{"formula": "chrysoberyl (BeAl2O4)", "observed": "static permittivity = 8.93 (chrysoberyl)", "xc": "r2SCANh", "static dielectric constant ε0": 9}
{"formula": "Ca2In2O5", "sg": "#62", "xc": "r²SCAN", "static dielectric constant ε0": 13}
{"formula": "BaMg5As4", "sg": "#164", "xc": "r²SCAN", "static dielectric constant ε0": 20}
{"formula": "ilmenite-type LiTaO3", "sg": "#148", "observed": "LiTaO3 (R3c): static permittivity = 45 (single crystal)", "xc": "r²SCAN", "static dielectric constant ε0": 19}
{"formula": "RbHS", "sg": "#63", "case": "biaxially strained by +2% in the (001) plane, cell otherwise fixed", "xc": "PBEsol", "static dielectric constant ε0": 7}
{"formula": "BaSn2O3", "sg": "#63", "xc": "r²SCAN", "static dielectric constant ε0": 13}
{"formula": "YVF6", "sg": "#225", "xc": "r2SCAN+U and HSE06", "remark": "has imaginary modes", "static dielectric constant ε0": 5}
{"formula": "KLiMn2Si4O12", "sg": "C2/m", "xc": "r2SCAN+U and HSE06", "static dielectric constant ε0": 7}